We ran HSE06 on low-temperature 2H-barium manganite and found that its magnetic moment per atom is 0.00 μ_B/atom. We ran r2SCAN+rVV10 on Cs₂Cu₂PaSe₄ (C2/m) and found that its magnetic moment per atom is 0.00 μ_B/atom. We ran r2SCAN+rVV10 on ordered Mg₀.₅Zn₀.₅SnAs₂ (I-4) and found that its magnetic moment per atom is 0.00 μ_B/atom. We ran r2SCAN+rVV10 on InLiO₄Sn (P4₁22) and found that its magnetic moment per atom is 0.00 μ_B/atom. When GaMn₃V₂ (Cmmm) is calculated with r2SCAN, the magnetic moment per atom is 0.70 μ_B/atom. When La₂Ni₅Pt₅ (Pmmm) is calculated with r2SCAN, the magnetic moment per atom is 0.28 μ_B/atom. When AcMnN2 (C2) is calculated with r2SCAN, the magnetic moment per atom is 0.00 μ_B/atom. We ran r2SCAN on BiF₆Pd (Fm-3m) and found that its magnetic moment per atom is 0.12 μ_B/atom. When HfMnSe₅Sr₂ (Cmc2₁) is calculated with r2SCAN+rVV10, the magnetic moment per atom is 0.00 μ_B/atom. We ran WC on CoFe₃Si₄ (R3) (+2.4% (0001) biaxial strain) and found that its magnetic moment per atom is 0.26 μ_B/atom. When hexagonal cobalt(II) oxide is calculated with r2SCAN+U, the magnetic moment per atom is 0.00 μ_B/atom. We ran r2SCAN+rVV10 on AlCrO4F (P4122) and found that its magnetic moment per atom is 0.00 μ_B/atom. We ran r2SCAN on F₄LiRu (P2₁/c) and found that its magnetic moment per atom is 0.17 μ_B/atom. We ran r2SCAN on IrO₃Sr₂ (Immm) and found that its magnetic moment per atom is 0.00 μ_B/atom. We ran HSE06+D3 on (SF3)(BF4) (Pnma) and found that its magnetic moment per atom is 0.00 μ_B/atom. We ran r2SCAN on Bi₂GeTi₆ (P-62m) and found that its magnetic moment per atom is 0.00 μ_B/atom. We ran r2SCAN on Ge₂LaTc₂ (C2/m) and found that its magnetic moment per atom is 0.00 μ_B/atom. When KNa5AlAs3 (P-1) is calculated with r2SCAN, the magnetic moment per atom is 0.00 μ_B/atom. When NiIr5 (Cmmm) is calculated with r2SCAN, the magnetic moment per atom is 0.24 μ_B/atom. We ran r2SCAN+U on F₆MnZn₂ (R3) and found that its magnetic moment per atom is 0.56 μ_B/atom. We ran r2SCAN on InGaTiO5 (Pnma) and found that its magnetic moment per atom is 0.00 μ_B/atom. When Al₃CoSc₂ (P6₃/mmc) is calculated with r2SCAN, the magnetic moment per atom is 0.04 μ_B/atom. We ran r2SCAN on C₂In₂NbTi₃ (P3m1) and found that its magnetic moment per atom is 0.00 μ_B/atom. We ran r2SCAN+U on BaCuO₅Pu (C2/c) and found that its magnetic moment per atom is 0.00 μ_B/atom. We ran M08-HX on Sr2CuCrO3S (Pmmn) (spins parallel) and found that its magnetic moment per atom is 0.38 μ_B/atom. We ran LDA+U on VInSbF6 (P3) (+1% biaxial strain in the (0001) plane) and found that its magnetic moment per atom is 0.33 μ_B/atom. When CuFeHfSc (P4mm) is calculated with r2SCAN, the magnetic moment per atom is 0.16 μ_B/atom. When BaMo₆O₁₂ (R-3) is calculated with r2SCAN, the magnetic moment per atom is 0.00 μ_B/atom. We ran r2SCAN on BaNiS₄U (P-1) and found that its magnetic moment per atom is 0.00 μ_B/atom. We ran r2SCAN on C6H18Cr2N12 (R-3) (-0.8% uniaxial strain along [1-100]) and found that its magnetic moment per atom is 0.16 μ_B/atom. We ran r2SCAN on Ca₈GaZn₂ (C2/m) and found that its magnetic moment per atom is 0.09 μ_B/atom. When BiEuSb (Cmcm) is calculated with r2SCAN+rVV10, the magnetic moment per atom is 0.00 μ_B/atom.